{"compound": "Ca3Ni4In4", "space_group": "I-43m", "method": "PBEsol with the coupling to phonons", "electronic specific heat coefficient γ [mJ/(mol K²)]": 14.49}